| formula | space group | theory | result |
|---|---|---|---|
| tetragonal CrFe3Ir12 | P4/mmm | DFT (r2SCAN) | energy above hull 25 meV/atom; cohesive energy 6.56 eV/atom; states at Fermi level 0.81 per eV per atom; unenhanced Sommerfeld coefficient 30.6 mJ/(mol K²); density 19.02 g/cm³; formation energy with spin-orbit coupling -0.128 eV/atom |
| monoclinic Sr8NiCu2 | C2/m | r²SCAN+rVV10 | energy above hull 92 meV/atom; cohesive energy 2.54 eV/atom; states at Fermi level 0.60 per eV per atom; unenhanced Sommerfeld coefficient 15.5 mJ/(mol K²); density 3.20 g/cm³ |